r2SCAN+rVV10 predicts that trigonal Cu3CsS2 [No. 164] has an isochoric heat capacity (50 K) of 64.2 J/(mol K), an isochoric heat capacity (100 K) of 97.8 J/(mol K), an isochoric heat capacity (200 K) of 127.2 J/(mol K), an isochoric heat capacity (298 K) of 138.0 J/(mol K), an isochoric heat capacity (600 K) of 146.4 J/(mol K) and an isochoric heat capacity (1000 K) of 148.8 J/(mol K).
DFT-r2SCAN predicts that tetragonal SnPd2Sc2 [No. 127] has an energy above hull of 0.0 meV/atom, a cohesive energy of 4.80 eV/atom, a states at Fermi level of 0.59 per eV per atom, an unenhanced Sommerfeld coefficient of 6.95 mJ/(mol K²), a density of 7.39 g/cm³ and a formation energy with spin-orbit coupling of -0.897 eV/atom.
DFT-r2SCAN gives tetragonal AlCrIr2 [No. 139] an energy above hull of 23 meV/atom, a cohesive energy of 5.95 eV/atom, a states at Fermi level of 0.40 per eV per atom, an unenhanced Sommerfeld coefficient of 3.76 mJ/(mol K²), a density of 14.1 g/cm³ and a formation energy with spin-orbit coupling of -0.603 eV/atom.
r2SCAN+U predicts that CrO [Cccm] has a vibrational entropy (50 K) of 2.0 J/(mol K), a vibrational entropy (100 K) of 8.8 J/(mol K), a vibrational entropy (200 K) of 24.4 J/(mol K), a vibrational entropy (298 K) of 38.0 J/(mol K), a vibrational entropy (600 K) of 68.0 J/(mol K) and a vibrational entropy (1000 K) of 92.4 J/(mol K).
DFT-r2SCAN gives MgZr5 [Cmmm] an energy above hull of 60 meV/atom, a cohesive energy of 4.97 eV/atom, a states at Fermi level of 1.04 per eV per atom, an unenhanced Sommerfeld coefficient of 14.76 mJ/(mol K²) and a density of 5.81 g/cm³.
r2SCAN+rVV10 gives Ca3YSe4 [Cmmm] an energy above hull of 13 meV/atom, a cohesive energy of 4.97 eV/atom, a states at Fermi level of 0.24 per eV per atom, an unenhanced Sommerfeld coefficient of 4.56 mJ/(mol K²) and a density of 4.36 g/cm³.
DFT-r2SCAN predicts that tetragonal PtRuTa2 [No. 123] has an energy above hull of 49 meV/atom, a cohesive energy of 7.48 eV/atom, a states at Fermi level of 0.72 per eV per atom, an unenhanced Sommerfeld coefficient of 6.76 mJ/(mol K²), a density of 17.17 g/cm³ and a formation energy with spin-orbit coupling of -0.516 eV/atom.
PBEsol+DMFT gives Zr2Fe3Si [P63/mmc] an electronic heat capacity coefficient γ of 96.96 mJ/(mol K²).
DFT-r2SCAN gives monoclinic PtY4AsS2 [No. 10] an energy above hull of 71 meV/atom, a cohesive energy of 5.74 eV/atom, a states at Fermi level of 0.49 per eV per atom, an unenhanced Sommerfeld coefficient of 9.20 mJ/(mol K²), a density of 6.22 g/cm³ and a formation energy with spin-orbit coupling of -1.868 eV/atom.
DFT-r2SCAN predicts that monoclinic Zn2Cu6Pd [No. 12] has an energy above hull of 36 meV/atom, a cohesive energy of 3.51 eV/atom, a states at Fermi level of 0.28 per eV per atom, an unenhanced Sommerfeld coefficient of 6.03 mJ/(mol K²) and a density of 9.30 g/cm³.
PBEsol+DMFT predicts that orthorhombic Al2AgCo6 [No. 69] has an electronic heat capacity coefficient γ of 122.40 mJ/(mol K²).
DFT-r2SCAN gives orthorhombic Ga8Rh3Y3 [No. 71] a vibrational entropy (50 K) of 46 J/(mol K), a vibrational entropy (100 K) of 169 J/(mol K), a vibrational entropy (200 K) of 365 J/(mol K), a vibrational entropy (298 K) of 494 J/(mol K), a vibrational entropy (600 K) of 732 J/(mol K) and a vibrational entropy (1000 K) of 910 J/(mol K).
r2SCAN+U gives Sr2MnScO6 [Fm-3m] an energy above hull of 22 meV/atom, a states at Fermi level of 0.26 per eV per atom, an unenhanced Sommerfeld coefficient of 6.1 mJ/(mol K²) and a density of 5.04 g/cm³.
PBEsol+DMFT predicts that orthorhombic AlFeCr2 [No. 47] (+1.2% equibiaxial strain in (001)) has an electronic heat capacity coefficient γ of 18.812 mJ/(mol K²).
r2SCAN, quasi-harmonic to first order, at constant pressure, with the electrons' part, if any predicts that Hf2Zr3N4 [P-3m1] has a heat capacity at constant pressure at 300 K by r2SCAN of 188.1 J/(mol K).
DFT-r2SCAN gives La3Ni3Si2 [Pnma] an energy above hull of 0.0 meV/atom, a cohesive energy of 5.05 eV/atom, a states at Fermi level of 0.60 per eV per atom, an unenhanced Sommerfeld coefficient of 11.36 mJ/(mol K²) and a density of 6.64 g/cm³.